Computed values

[DFT (r2SCAN)] Hf2Co2Ga (Immm): Curie temperature = 205 K, mean field temperature = 478 K, Curie Weiss temperature = 478 K, magnon bandwidth = 618 meV
[r²SCAN+rVV10] Mn₃CdCu₂O₈ (P4₃32, #212): bulk modulus = 165 GPa
[DFT (r2SCAN)] CsCl-type CoFe: interband ε2 (3 eV) = 21, interband ε2 (5 eV) = 4.5
[r²SCAN+rVV10] Fm-3m MgSe(100) on Fd-3m Ge(100), fit 3: work of separation = 0.812 J/m², shortest distance across = 2.58 Å, interface dipole = -1.13 eV
[hybrid DFT (HSE06)] Pd₅CrP (P4/mmm, #123), neutral P vacancy, 28-atom cell, from the pure elements (remark: doubtful: it includes the strain energy of another functional's geometry): formation energy = 3.25 eV
[DFT (r2SCAN)] ordered Sr₀.₅Ca₀.₅ZnIn (P3̄m1, #164): nearest neighbours (Zn–In) = 2.75 Å, nearest neighbours (Ca–Zn) = 3.18 Å, nearest neighbours (Sr–In) = 3.54 Å
[DFT (r2SCAN)] Ta₂MgBa₃O₉ (P3̄m1, #164): computed least direct gap = 4.07 eV
[r²SCAN+rVV10] F-43m CdTe(110) on Pnma MoO3(100): work of separation = 0.18 J/m², shortest distance across = 3.17 Å, interface dipole = -1.13 eV